Computed values

With PBEsol+U, we obtain for Eu2GeSe4 (P21) (remark: signs depend on the cell's orientation) a piezoelectric strain coefficient (d34) of -3.6 pC/N and a piezoelectric strain coefficient (d36) of -0.7 pC/N. With r2SCAN meta-GGA, we obtain for Lu3TaO7 (C2221) (remark: signs depend on the cell's orientation) a piezoelectric strain coefficient (d14) of -0.9 pC/N, a piezoelectric strain coefficient (d25) of 0.1 pC/N and a piezoelectric strain coefficient (d36) of -4.8 pC/N. With r²SCAN+U and HSE06, we obtain for BiNi2InO6 (R3) (remark: signs depend on the cell's orientation) a piezoelectric strain coefficient (d11) of -0.9 pC/N, a piezoelectric strain coefficient (d14) of -0.1 pC/N, a piezoelectric strain coefficient (d15) of -2.6 pC/N, a piezoelectric strain coefficient (d22) of -1.3 pC/N, a piezoelectric strain coefficient (d31) of -0.9 pC/N and a piezoelectric strain coefficient (d33) of 5.4 pC/N. Calculations on La4Cu4O4SeS3 (P4mm) with r2SCAN meta-GGA (remark: signs depend on the cell's orientation) yield a piezoelectric strain coefficient (d15) of 4.1 pC/N, a piezoelectric strain coefficient (d31) of 0.3 pC/N and a piezoelectric strain coefficient (d33) of 0.3 pC/N. With r²SCAN+rVV10 and r²SCAN, we obtain for AuAl5Te8 (P-42m) (remark: signs depend on the cell's orientation) a piezoelectric strain coefficient (d14) of -3.3 pC/N and a piezoelectric strain coefficient (d36) of -4.3 pC/N. Calculations on In4As3P (P-43m) with r²SCAN+rVV10 and r²SCAN (remark: signs depend on the cell's orientation) yield a piezoelectric strain coefficient (d14) of 1.4 pC/N. Calculations on Cu2AlBSe4 (I-4) with r2SCAN meta-GGA (remark: signs depend on the cell's orientation) yield a piezoelectric strain coefficient (d14) of -0.8 pC/N, a piezoelectric strain coefficient (d15) of -1.3 pC/N, a piezoelectric strain coefficient (d31) of -1.6 pC/N and a piezoelectric strain coefficient (d36) of 1.9 pC/N. With r²SCAN+rVV10 and r²SCAN, we obtain for CuPt-ordered InAs0.5P0.5 (remark: signs depend on the cell's orientation) a piezoelectric strain coefficient (d15) of 0.4 pC/N, a piezoelectric strain coefficient (d22) of 0.2 pC/N, a piezoelectric strain coefficient (d31) of 0.2 pC/N and a piezoelectric strain coefficient (d33) of -0.2 pC/N.